{"compound": "cubic Ti2C", "method": "DFT (r2SCAN)", "magnetic moment [μB/formula unit]": 0.00}
{"compound": "KY2PS2", "space_group": "P-3m1", "method": "r2SCANh", "total magnetic moment [μB per formula unit]": 0.00}
{"compound": "Co4Mn19S14", "space_group": "P-4m2", "method": "DFT (r2SCAN)", "total spin moment [μB per formula unit]": 23.02}
{"compound": "BaEu2Cu6Al3", "space_group": "C2/m", "method": "HSE12s", "remark": "another spin order may be lower", "total spin moment [μB per formula unit]": 15.19}
{"compound": "SrPt3P", "space_group": "I4mm", "method": "DFT-PBEsol", "total spin moment [μB/formula unit]": 0.00}
{"compound": "Zr2WSiS8", "space_group": "P312", "method": "r2SCAN+rVV10", "net moment [μB/formula unit]": 0.00}
{"compound": "VFeSb", "space_group": "P63/mmc", "method": "OFR2", "remark": "doubtful; other calculations of this phase find no net moment", "magnetic moment [μB/formula unit]": 1.49}
{"compound": "MnCr2O6", "space_group": "P42/mnm", "method": "r2SCAN+rVV10", "magnetic moment [μB/formula unit]": 7.00}
{"compound": "FePd", "space_group": "R-3m", "method": "DFT (r2SCAN)", "total magnetic moment [μB per formula unit]": 3.31}
{"compound": "Ba3HgTa2O9", "space_group": "P-3c1", "method": "r2SCANh", "total spin moment per formula unit [μB]": 0.00}
{"compound": "RbRuCl6", "space_group": "R-3m", "method": "r2SCAN+rVV10", "net magnetisation per formula unit [μB]": 0.00}
{"compound": "TlCa16Si7O31F", "space_group": "Pm", "method": "PBE0", "net magnetic moment [μB per formula unit]": 0.00}
{"compound": "LaOs4B4", "space_group": "P42/n", "method": "DFT (r2SCAN)", "magnetic moment [μB/formula unit]": 0.00}
{"compound": "Ba2SiSe4", "space_group": "P21/m", "method": "r2SCANh", "total magnetic moment [μB/formula unit]": 0.00}
{"compound": "ZrP2S7", "space_group": "Fddd", "method": "r2SCAN+rVV10", "total spin moment [μB per formula unit]": 0.00}
{"compound": "Na2PO3", "space_group": "C2/m", "method": "DFT (r2SCAN)", "magnetic moment per formula unit [μB]": 0.00}
{"compound": "FeTaO4", "space_group": "I41md", "method": "r2SCANh", "magnetic moment per formula unit [μB]": 0.00}
{"compound": "TiTa2B2", "space_group": "P4/mbm", "method": "DFT (r2SCAN)", "total spin moment [μB per formula unit]": 0.00}
{"compound": "GdMoO4F", "space_group": "P21/c", "method": "r2SCAN+U", "remark": "the magnetic order is undecided", "total spin moment [μB/formula unit]": 0.00}
{"compound": "Hf2MnFeRu4", "space_group": "I4/mmm", "method": "DFT-PBEsol", "remark": "another spin order may be lower", "magnetic moment per formula unit [μB]": 7.13}
{"compound": "TiCrO2Br2", "space_group": "Pmm2", "method": "r2SCAN+rVV10", "remark": "another spin order may be lower", "total spin moment per formula unit [μB]": 4.00}
{"compound": "Tl2LiMnH6", "space_group": "P-3m1", "method": "DFT (LDA)", "remark": "another spin order may be lower", "magnetic moment per formula unit [μB]": 2.0}
{"compound": "FeAuSi2", "space_group": "P21", "method": "DFT (r2SCAN)", "magnetic moment [μB/formula unit]": 0.00}
{"compound": "AlSi2Bi", "space_group": "Pmm2", "method": "r2SCAN+rVV10", "total moment μ_tot [μB per formula unit]": 0.00}